Calculated properties

* AlAs3BIn (Cm, No. 8): r²SCAN conventional cell volume (12 atoms) 252.7 Å³, volume per atom 21.06 Å³
* BaMg2O8P2 (P-3, No. 147): r²SCAN+D4 unit cell volume 197.3 Å³, number of formula units Z 1
* Al2In2S5Se (C2, No. 5): PET-MAD-S 1.6 (machine-learned potential) cell volume V 405.5 Å³, number of formula units Z 2, volume per atom 20.27 Å³
* AlCu2Mo (F-43m, No. 216): GGA-PBEsol cell volume V 211.9 Å³, number of atoms in the cell 16
* AsAuK2 (Cmcm, No. 63): GGA-PBE unit cell volume 492.6 Å³, number of formula units Z 4
* AlK6Sb3 (P2_1/m, No. 11): r²SCAN+rVV10 volume of the unit cell (Z = 2) 720.4 Å³
* Ta4Ir5 (I4/mmm): HSE unit-cell volume (Z = 2) 281.7 Å³
* Cu5Mo2Ti3 (P3m1, No. 156): r²SCAN conventional cell volume 141.6 Å³, number of formula units Z 1